PET-MAD-S 1.6 (machine-learned potential) run on InGa5AlSb7 (space group R3m) finished: cell volume (hexagonal axes) = 1253 Å³, number of formula units Z = 3
DFT (PBEsol) run on CsLiOsO4 (space group I-4) finished: cell volume (14 atoms) = 294.3 Å³
DFT (r2SCAN) run on Sr3Zn3Al8 (space group Immm) finished: cell volume (28 atoms) = 595.6 Å³, volume per atom = 21.27 Å³
DFT (r2SCAN) run on Mo2P3 (space group P-6m2, no. 187) finished: cell volume = 77.90 Å³, number of formula units Z = 1
r²SCAN+rVV10 run on NaW2SbO8 (space group C2, no. 5) finished: cell volume = 315.4 Å³, number of formula units Z = 2
r²SCAN+D3(BJ)-ATM run on LuScAl2O6 (space group R3, no. 146) finished: cell volume (hexagonal axes, 30 atoms) = 295.6 Å³
hybrid DFT (HSE06) run on BaSr2Te2S (space group C2/c, no. 15) finished: cell volume (24 atoms) = 868.4 Å³, volume per atom = 36.18 Å³
DFT (PBEsol) run on Li2CdSnGa2 (space group R3m) finished: cell volume (hexagonal axes, 18 atoms) = 370.0 Å³, volume per atom = 20.56 Å³
DFT (r2SCAN) run on TeSe (space group P1, no. 1) finished: cell volume (6 atoms) = 194.1 Å³
DFT (r2SCAN) run on LiAlMo2O8 (space group C2) finished: cell volume = 552.2 Å³, number of formula units Z = 2, volume per atom = 23.01 Å³
DFT (LDA) run on MoSeTe (space group P6_3mc, no. 186) finished: cell volume (Z = 2) = 128.5 Å³, volume per atom = 21.41 Å³
hybrid DFT (HSE06) run on Tl2MoF5 (space group C2/c, no. 15) finished: cell volume (32 atoms) = 613.1 Å³
MACE-MPA-0 (machine-learned potential) run on Cu2CdGeSe3Te (space group Cm, no. 8) finished: cell volume = 405.8 Å³, number of atoms in the cell = 16
DFT (r2SCAN) run on calcite-type iron(II) carbonate finished: cell volume (hexagonal axes, 30 atoms) = 287.5 Å³, volume per atom = 9.583 Å³
DFT (PBEsol) run on ScRhS (space group F-43m) finished: cell volume = 200.1 Å³, number of atoms in the cell = 12
DFT (LDA) run on Zr3S2Se2Te2 (space group P3m1, no. 156) finished: cell volume = 217.7 Å³, number of atoms in the cell = 9